Calculated properties

Crystal; Symmetry; Functional; Remark; Result
tetragonal MoCuAl; I4mm; r2SCAN; -; volume of the unit cell (Z = 2) 83.14 Å³
orthorhombic InBPAs; Pmm2; PET-OMat-S (machine-learned potential); -; "cell volume 77.22 Å³; number of atoms in the cell 4"
cubic Eu4IrTl; F-43m; PBE+U; -; "volume of the unit cell 3160 Å³; number of atoms in the cell 96"
monoclinic Ag2CdSnSeS3; Pc; HSE06; -; cell volume V (Z = 2) 411.8 Å³
triclinic C14H15FO3S; P-1; r2SCAN+rVV10; -; unit cell volume (Z = 2) 653.5 Å³
rhombohedral SrSc2SnO6; R32; MACE-MPA-0 (machine-learned potential); -; "conventional cell volume (hexagonal axes) 403.3 Å³; number of formula units Z 3; volume per atom 13.44 Å³"
HfTaSi2; Cmmm; PET-MAD-S 1.6 (machine-learned potential); -; "volume of the conventional unit cell 132.7 Å³; number of formula units Z 2; volume per atom 16.58 Å³"
Au2AgZn; R-3m; r2SCAN; -; unit cell volume (hexagonal axes, Z = 3) 200.5 Å³
hexagonal TlYbSe2; P63/mmc; HSE06; -; "unit cell volume 225.2 Å³; number of formula units Z 2"
Cu2Ga2Te3S; C2; r2SCAN+rVV10; -; "unit-cell volume 392.5 Å³; number of formula units Z 2"
orthorhombic Y11Mn4In9; Cmmm; PBE; -; "unit cell volume 1188 Å³; number of atoms in the cell 48"
rhombohedral Sn2GeSi4; R3m; SevenNet-0 (machine-learned potential); -; unit cell volume (hexagonal axes, 42 atoms) 1025 Å³
cubic BaCuSi; P213; PBEsol; -; "volume of the unit cell 278.4 Å³; number of atoms in the cell 12"
orthorhombic HfTi3N2; Amm2; PET-OMAD-S (machine-learned potential); -; "volume of the conventional unit cell 153.6 Å³; number of formula units Z 2; volume per atom 12.80 Å³"
orthorhombic Co2TcO4; Imma; PBE+U; -; "unit cell volume 317.0 Å³; number of formula units Z 4"
orthorhombic ordered Cd0.25Zn0.75O; Amm2; MACE-MPA-0 (machine-learned potential); -; "unit cell volume 226.5 Å³; number of atoms in the cell 16; volume per atom 14.16 Å³"
monoclinic In8SeS7; Cm; PBEsol+D3; -; "unit cell volume 732.0 Å³; number of formula units Z 2"
monoclinic Hf2SnSSe5; Cm; r2SCAN+D3(BJ); -; "unit cell volume (18 atoms) 458.7 Å³; volume per atom 25.48 Å³"
Sc4AgCu; P4/mmm; r2SCAN; -; "unit-cell volume 123.9 Å³; number of formula units Z 1"
ThNi3Zn2; Cmmm; r2SCAN; -; "cell volume V 179.4 Å³; number of atoms in the cell 12"
orthorhombic CuNiSn8; C222; r2SCAN; -; "volume of the conventional unit cell 467.0 Å³; number of atoms in the cell 20"
orthorhombic Ti2TaMn3Ge3; Amm2; r2SCAN; -; "volume of the unit cell 274.0 Å³; number of atoms in the cell 18; volume per atom 15.22 Å³"
tetragonal Eu5As2Te; I4/mcm; PBE; -; "unit cell volume 957.8 Å³; number of atoms in the cell 32"
B2 PdMn; Pm-3m; PBEsol; not the ground state; volume of the conventional unit cell (Z = 1) 28.91 Å³